DFT results

r2SCAN predicts that TiPt7 in I4/mmm, #139 (+1% biaxial strain in the (001) plane) has a length of lattice vector a of 3.973 angstrom, a lattice constant c of 15.56 angstrom, a density of 19.12 g cm⁻³, a mean nearest-neighbour distance of 2.743 angstrom, a distance from titanium to the closest atom in its first coordination shell of 2.728 angstrom and a distance from titanium to the furthest atom in its first coordination sphere of 2.809 angstrom.
r2SCAN predicts that Al at the Zn position (12-fold site) in Hf3Zn3N in Fd-3m, #227 (1 in 12) has a length of lattice vector a of 11.96 angstrom, a mean dopant-site bond length (CN = 12) of 2.826 angstrom and a volumetric strain based on volume per atom of 0.371 %.
r2SCAN gives Mo3RuIrPt in Amm2, #38 (at 8 GPa) a length of lattice vector a of 8.879 angstrom, a cell parameter along the b axis of 2.737 angstrom, a lattice constant c of 14.33 angstrom, a density of 14.81 g cm⁻³, a mean nearest-neighbour distance of 2.706 angstrom and a distance from platinum to the closest atom in its first coordination shell of 2.728 angstrom.
r2SCAN+D3(BJ) gives Zr3S3Se2Te in Cm (+1.5% biaxial strain in the (001) plane) a length of lattice vector a of 19.79 angstrom, a cell parameter along the b axis of 3.818 angstrom, a lattice constant c of 6.204 angstrom, a density of 4.649 g cm⁻³, a mean nearest-neighbour distance of 2.624 angstrom and a distance from selenium to the closest atom in its first coordination shell of 2.671 angstrom.
HSE06 gives In3AlGaPAs4 in C2 (-1.5% biaxial strain in the (100) plane) a length of lattice vector a of 5.953 angstrom, a cell parameter along the b axis of 29.08 angstrom, a lattice constant c of 5.776 angstrom, a density of 5.127 g cm⁻³, a mean nearest-neighbour distance of 2.501 angstrom and a distance from indium to the closest atom in its first coordination shell of 2.544 angstrom.
HSE06 gives Ga at the Al position (site 1 of 4) in In2Al4As3Sb3 in Cm, #8 (12.5% Ga) a length of lattice vector a of 22.25 angstrom, a cell parameter along the b axis of 4.281 angstrom, a lattice constant c of 7.424 angstrom, a mean dopant-site bond length (CN = 4) of 2.575 angstrom and a volumetric strain based on volume per atom of -0.023 %.
In the lab, Ag (cubic, Fm-3m) at ambient pressure shows a density of 10.49 g/cm³. r2SCAN gives body-centered cubic Ag (at 7.5 GPa) a length of lattice vector a of 3.200 angstrom, a density of 10.93 g cm⁻³, a mean nearest-neighbour distance of 2.771 angstrom, a distance from silver to the closest atom in its first coordination shell of 2.771 angstrom, a distance from silver to the furthest atom in its first coordination sphere of 2.771 angstrom and a volumetric strain of -6.051 %.
r2SCAN predicts that CsRbK2OI2 in I4mm, #107 has a length of lattice vector a of 5.427 angstrom, a lattice constant c of 18.49 angstrom, a density of 3.454 g cm⁻³ and a mean nearest-neighbour distance of 2.998 angstrom.